First-principles data

TaNb2Mo3 [P4/mmm], (100) surface, ending in 3 Mo over TaNb2 and, on the other side, ending in TaNb2 over 3 Mo by r2SCAN → average surface formation energy 3.34 J m-2, mean direction-averaged surface stress (tensile positive) 1.7 N/m
Sr4Bi3 [I-43d], (110) surface, ending in Bi over Sr and, on the other side, ending in Sr over Bi by r2SCAN+rVV10 → average surface formation energy 0.73 J m-2, mean direction-averaged surface stress (tensile positive) 0.0 N/m
Sc2Mg2CuAu2Zn [P-4m2], (001) surface, ending in half a plane of AuZn over ScMg by r2SCAN → average surface formation energy 1.45 J m-2, mean direction-averaged surface stress (tensile positive) 0.9 N/m
As1 Mo1 O6 Sr1 [P312], (10-10) facet, 2 O termination above Sr and, on the other side, As termination above 2 O by r2SCAN+U → average surface formation energy 0.43 J m-2, unoccupied surface-state position below the conduction band edge 0.14 eV, mean direction-averaged surface stress (tensile positive) -0.1 N/m
Co1 Hf1 Ir1 Sc1 [F-43m], (111) facet, Sc termination above Ir and, on the other side, Co termination above Hf by r2SCAN → average surface formation energy 2.11 J m-2, mean direction-averaged surface stress (tensile positive) 2.1 N/m
Te8 V5 [C2/m], (001) facet, Te termination above 2 Te and, on the other side, Te termination above 2 V by r2SCAN+rVV10 → average surface formation energy 0.86 J m-2, mean direction-averaged surface stress (tensile positive) 0.5 N/m
Ir5 La8 Pd1 [I-4], (100) facet, IrPd termination above 2 La and, on the other side, 2 La termination above Ir by r2SCAN → average surface formation energy 0.97 J m-2, mean direction-averaged surface stress (tensile positive) 1.0 N/m
Ca1 Mg1 Pt2 Si2 [P-3m1], (10-10) facet, a half layer of CaMg termination above PtSi by r2SCAN → average surface formation energy 1.42 J m-2, mean direction-averaged surface stress (tensile positive) 0.6 N/m
Pb1 S2 Ta1 [P6_3/mmc], (10-11) facet, Pb termination above S and, on the other side, S termination above S and Ta by r2SCAN → average surface formation energy 1.07 J m-2, mean direction-averaged surface stress (tensile positive) 0.2 N/m
Heusler Co2NbGa, (100) facet, 2 Co termination above NbGa and, on the other side, NbGa termination above 2 Co by r2SCAN → average surface formation energy 2.81 J m-2, mean direction-averaged surface stress (tensile positive) 3.6 N/m
Cu1 Hf1 Ni1 Pt1 [I-4m2], (101) facet, Cu termination above Pt and, on the other side, Ni termination above Hf by r2SCAN → average surface formation energy 2.36 J m-2, mean direction-averaged surface stress (tensile positive) 0.8 N/m
Au2 Ge2 Sr1 [I4/mmm], (101) facet, Au termination above Ge and, on the other side, Sr termination above Au by r2SCAN → average surface formation energy 0.82 J m-2, mean direction-averaged surface stress (tensile positive) 1.4 N/m
Cu2 Ni1 Zn1 [P4/mmm], (001) facet, NiZn termination above 2 Cu and, on the other side, 2 Cu termination above NiZn by r2SCAN → average surface formation energy 1.81 J m-2, mean direction-averaged surface stress (tensile positive) 1.5 N/m